First-principles data

Sr2TeF2 (P-3m1); r²SCAN+rVV10; unit cell volume (Z = 1): 120.6 Å³
Nd10OSe14 (I41/acd); HSEsol; cell volume: 4946 Å³; number of formula units Z: 8
In3Hf2Mg (P2/m, #10); optPBE-vdW; conventional cell volume: 131.2 Å³; number of atoms in the cell: 6; volume per atom: 21.86 Å³
MgLa2SiN4 (P2_1/m, #11); r²SCAN+rVV10; conventional cell volume: 219.2 Å³; number of formula units Z: 2
AlCaSiO4F (C2/c, #15); r2SCAN; conventional cell volume: 344.4 Å³; number of atoms in the cell: 32; volume per atom: 10.76 Å³
Ni3Pd2Mn2Fe (P2/m, #10); r2SCAN (remark: not the ground state); conventional cell volume: 103.8 Å³; number of formula units Z: 1
SnCoPrH2 (P6_3/mmc, #194); r2SCAN; unit cell volume: 144.1 Å³; number of atoms in the cell: 10; volume per atom: 14.41 Å³
NiRb2As2 (Cmcm, #63); r²SCAN+rVV10; unit cell volume (20 atoms): 564.4 Å³; volume per atom: 28.22 Å³
PdRb2SeS (C2/m, #12); LDA; volume of the conventional unit cell (20 atoms): 520.0 Å³
Bi12Mn6Mg6BaCs5 (Pmm2, #25); r2SCAN; volume of the unit cell: 1014 Å³; number of atoms in the cell: 30
Ti2Ga2La8O19 (Pm, #6); r2SCAN; volume of the unit cell: 494.4 Å³; number of formula units Z: 1
Bi2GaTe2Br5 (P-1); r²SCAN+rVV10; volume of the unit cell (20 atoms): 653.8 Å³
MnNaSe2 (I-4m2, #119); r2SCAN; unit cell volume: 189.9 Å³; number of formula units Z: 2
Ni3Pt2CoFe6 (P4mm, #99); PET-OMat-S (machine-learned potential); unit-cell volume: 145.0 Å³; number of atoms in the cell: 12
Bi2Au4Ca (R-3m, #166); r2SCAN; unit cell volume (hexagonal axes, 21 atoms): 514.2 Å³
WNb10 (C2/m, #12); HSEsol; volume of the unit cell: 379.1 Å³; number of formula units Z: 2
Co6N (P-31m); MACE-MPA-0 (machine-learned potential); volume of the conventional unit cell (7 atoms): 70.62 Å³
BaKSb (P6_3/mmc, #194); r2SCAN; volume of the unit cell (6 atoms): 234.7 Å³
Ba2IrAgN (P4/mmm); r²SCAN-L; unit-cell volume (Z = 1): 128.0 Å³
Mg3BaLi (C2, #5); r2SCAN; volume of the unit cell: 897.6 Å³; number of formula units Z: 6
Sc7Cl10 (C2/m, #12); r2SCAN; unit cell volume (34 atoms): 835.4 Å³
BaZn3N3H6ClF4 (P1, #1); r2SCAN; volume of the unit cell: 238.1 Å³; number of atoms in the cell: 18; volume per atom: 13.23 Å³
Ag2Cu2Rh (C2/m, #12); AM05; unit-cell volume: 139.5 Å³; number of formula units Z: 2
CuPt-ordered InAlP2 (R3m); PET-MAD-S 1.6 (machine-learned potential); cell volume (hexagonal axes): 276.3 Å³; number of atoms in the cell: 12
SnZr4Se10 (C2/m, #12); r²SCAN+D3(BJ); conventional cell volume: 774.7 Å³; number of formula units Z: 2
PbCo4U (F-43m, #216); r2SCAN; volume of the unit cell (24 atoms): 335.8 Å³
NH4GaF4 (I-4c2, #120); r²SCAN+D4; unit cell volume (40 atoms): 343.6 Å³
Mn5Si3B (Cmc2_1, #36); r2SCAN; cell volume V: 432.4 Å³; number of atoms in the cell: 36
B2CS (I-42d, #122); LDA; conventional cell volume: 136.3 Å³; number of formula units Z: 4
Cu3AsP (P4/nmm, #129); r²SCAN+rVV10; unit cell volume: 146.0 Å³; number of formula units Z: 2
SnGeBi4Te8 (Cm, #8); r²SCAN+D3(BJ); unit cell volume: 936.9 Å³; number of formula units Z: 2; volume per atom: 33.46 Å³
elpasolite LaLiCs2Cl6 (Fm-3m, #225); PBEsol+D3(BJ); volume of the conventional unit cell (40 atoms): 1127 Å³